{"formula": "La23Mg4Ni7", "sg": "P63mc", "xc": "r²SCAN", "energy above hull [meV/atom]": 0.0, "cohesive energy [eV/atom]": 4.00, "states at Fermi level [per eV per atom]": 1.05, "unenhanced Sommerfeld coefficient [mJ/(mol K²)]": 84.3, "density [g/cm³]": 6.05}
{"formula": "titanium chromium nitride Ti2Cr2N3", "sg": "Fmmm", "xc": "PBEsol+DMFT", "electronic heat capacity coefficient γ [mJ/(mol K²)]": 26.628}
{"formula": "Pt-Ni-Al compound Pt2NiAl3", "sg": "P-4m2", "case": "pressure: 16 GPa", "xc": "PBEsol+DMFT", "electronic heat capacity coefficient γ [mJ/(mol K²)]": 7.632}
{"formula": "Zr-Ag-Zn compound ZrAgZn10", "sg": "Pmmm", "xc": "r²SCAN", "energy above hull [meV/atom]": 78, "cohesive energy [eV/atom]": 2.02, "states at Fermi level [per eV per atom]": 0.23, "unenhanced Sommerfeld coefficient [mJ/(mol K²)]": 6.6, "density [g/cm³]": 7.63}
{"formula": "V-In-Sn compound V9InSn2", "sg": "P4/mmm", "xc": "PBEsol+DMFT at 600 K with a fixed double counting", "magnetic ions' share of the states at the poorer edge of the gap by DMFT, taken as 0 if there is no gap or a wide band sets it [%]": 0.00, "electronic heat capacity coefficient by DMFT [mJ/(mol K²)]": 41}
{"formula": "Rh-Ni-Mg compound RhNi2Mg3", "sg": "P4/mmm", "xc": "PBEsol+DMFT", "electronic heat capacity coefficient γ [mJ/(mol K²)]": 6.582}
{"formula": "La-Mg-Ni compound La4Mg3Ni2", "sg": "P2/m", "xc": "r²SCAN", "energy above hull [meV/atom]": 0.0, "cohesive energy [eV/atom]": 3.55, "states at Fermi level [per eV per atom]": 0.96, "unenhanced Sommerfeld coefficient [mJ/(mol K²)]": 20.25, "density [g/cm³]": 5.08}
{"formula": "Sc-Mn-Fe compound Sc2Mn3Fe", "sg": "R-3m", "xc": "PBEsol+DMFT", "electronic heat capacity coefficient γ [mJ/(mol K²)]": 36.822}
{"formula": "cesium thallium iridium bromide CsTl2IrBr8", "sg": "P2/m", "xc": "r²SCAN+rVV10", "energy above hull [meV/atom]": 62, "cohesive energy [eV/atom]": 2.88, "states at Fermi level [per eV per atom]": 0.41, "unenhanced Sommerfeld coefficient [mJ/(mol K²)]": 11.8, "density [g/cm³]": 6.09, "formation energy with spin-orbit coupling [eV/atom]": -0.782}
{"formula": "Y2Ir3AuSi4", "sg": "P-4m2", "xc": "r²SCAN", "energy above hull [meV/atom]": 82, "cohesive energy [eV/atom]": 6.13, "states at Fermi level [per eV per atom]": 0.48, "unenhanced Sommerfeld coefficient [mJ/(mol K²)]": 11.3, "density [g/cm³]": 10.37, "formation energy with spin-orbit coupling [eV/atom]": -0.964}
{"formula": "In-Ga-Al compound In2Ga6Al", "sg": "Cmmm", "xc": "r²SCAN", "energy above hull [meV/atom]": 119, "cohesive energy [eV/atom]": 2.71, "states at Fermi level [per eV per atom]": 0.39, "unenhanced Sommerfeld coefficient [mJ/(mol K²)]": 8.19, "density [g/cm³]": 6.08}
{"formula": "ordered PtGe0.75Si0.25", "sg": "Pm", "xc": "r²SCAN", "energy above hull [meV/atom]": 22, "cohesive energy [eV/atom]": 5.40, "states at Fermi level [per eV per atom]": 0.23, "unenhanced Sommerfeld coefficient [mJ/(mol K²)]": 1.08, "density [g/cm³]": 13.24, "formation energy with spin-orbit coupling [eV/atom]": -0.491}